formula; space group; system; theory; remark; result
BaNiIrGe₂; #119; -; DFT (r2SCAN); -; "mean Bader basin volume (Ba) 26.5 Å³; mean Bader basin volume (Ni) 13.8 Å³; mean Bader basin volume (Ir) 22.6 Å³; mean Bader basin volume (Ge) 21.0 Å³"
Ti₃PbN; #63; -; r²SCAN, with independent particles; -; "film's extinction coefficient k at 365 nm 2.48; film's refractive index n at 365 nm 2.65"
Mg₃InN; #221; -; DFT (r2SCAN); -; "shear modulus 50.7 GPa; Young's modulus 125 GPa; Poisson ratio 0.23; density 4.04 g/cm³; hydrostatic bulk modulus 76.6 GPa; universal anisotropy index 0.62"
LuOI; P4/nmm; holes; r²SCAN + SOC; -; "Seebeck coefficient at 900 K (doping 1e+18 per cm³) 791 μV/K; Seebeck coefficient at 900 K (doping 1e+19 per cm³) 593 μV/K; Seebeck coefficient at 900 K (doping 1e+20 per cm³) 395 μV/K; Seebeck coefficient at 900 K (doping 1e+21 per cm³) 200 μV/K"
cubic Tl₂PtCl₆(100) covered by monoclinic SrSiO₃(101̄); -; -; r²SCAN+rVV10; -; "work of separation 0.51 J/m²; shortest distance across 2.51 Å; interface dipole 0.24 eV"
CsTaP₂O₈; #12; neutral Cs vacancy, cell size N_atoms = 48; DFT-PBEsol; doubtful; net spin moment of the cell 1 μB
C₆H₃I₃; #19; under an applied pressure of 1.5 GPa; HSE06+D3; -; lowest optical phonon at the zone centre (negative if imaginary) 22.89 cm⁻¹
Nb₂Rh₃Zn; #123; -; DFT (r2SCAN); -; "elastic constant (C11) 298 GPa; elastic constant (C12) 161 GPa; elastic constant (C13) 187 GPa; elastic constant (C33) 302 GPa; elastic constant (C44) 99.6 GPa; elastic constant (C66) 63.2 GPa"
RbBiIn₂Br₆; #146; -; r²SCAN+rVV10; -; "calculated least direct gap 2.71 eV; calculated band gap with spin-orbit coupling 1.97 eV"
C₂₄H₂₈Co₂; #2; -; r²SCAN+rVV10; -; "electron density of states mass 12 m_e; effective density of conduction states at 300 K 9.9e+20 per cm³; distance to the next conduction band of its spin 0.46 eV; hole mass 22 m_e; hole density of states mass 13 m_e; effective density of valence states at 300 K 1.2e+21 per cm³"
Zr₈N₇; #12; (100) surface plane, outermost layer 4 Zr, subsurface 4 N; DFT (r2SCAN); -; work function 4.49 eV
low-temperature tetragonal (LTT) Nd₂NiO₄; -; -; r²SCAN+U; -; "shear modulus 52.3 GPa; Young's modulus 140 GPa; Poisson ratio 0.34; density 7.41 g/cm³; hydrostatic bulk modulus 145 GPa; universal anisotropy index 4.2"